Computed values

With r2SCAN+U, we obtain for RbNaMo2O4 [P2/m] (remark: without scattering by spins) a κph,a (300 K, r2SCAN+U BTE) of 3.79 W m⁻¹ K⁻¹, a κ_lat,b (300 K, BTE, r²SCAN+U) of 3.85 W m⁻¹ K⁻¹, a phonon thermal conductivity in the c direction at 300 K from the BTE with r2SCAN+U force constants of 1.85 W m⁻¹ K⁻¹, a phonon thermal conductivity κph in the direction where it is highest, from the Boltzmann equation with r2SCAN+U at 300 K of 3.85 W m⁻¹ K⁻¹ and a directionally averaged isotopically pure lattice thermal conductivity κ_lat at 300 K from the Boltzmann transport equation with r²SCAN+U of 3.18 W m⁻¹ K⁻¹.
Calculations on HfMnO₆Sr₂ [I4/m, tetragonal] with r2SCAN+U (remark: without scattering by spins) yield a κph,a (300 K, r2SCAN+U BTE) of 3.90 W m⁻¹ K⁻¹, a κ_lat,b (300 K, BTE, r²SCAN+U) of 3.90 W m⁻¹ K⁻¹, a phonon thermal conductivity in the c direction at 300 K from the BTE with r2SCAN+U force constants of 4.41 W m⁻¹ K⁻¹, a phonon thermal conductivity κph in the direction where it is highest, from the Boltzmann equation with r2SCAN+U at 300 K of 4.41 W m⁻¹ K⁻¹ and a directionally averaged isotopically pure lattice thermal conductivity κ_lat at 300 K from the Boltzmann transport equation with r²SCAN+U of 4.08 W m⁻¹ K⁻¹.
With r2SCAN+U, we obtain for Ba₂Cu₂O₁₀PtSrY₂ [C2/m, monoclinic] (remark: without scattering by spins) a κph,a (300 K, r2SCAN+U BTE) of 3.49 W m⁻¹ K⁻¹, a κ_lat,b (300 K, BTE, r²SCAN+U) of 4.28 W m⁻¹ K⁻¹, a phonon thermal conductivity in the c direction at 300 K from the BTE with r2SCAN+U force constants of 3.96 W m⁻¹ K⁻¹, a phonon thermal conductivity κph in the direction where it is highest, from the Boltzmann equation with r2SCAN+U at 300 K of 4.28 W m⁻¹ K⁻¹ and a directionally averaged isotopically pure lattice thermal conductivity κ_lat at 300 K from the Boltzmann transport equation with r²SCAN+U of 3.83 W m⁻¹ K⁻¹.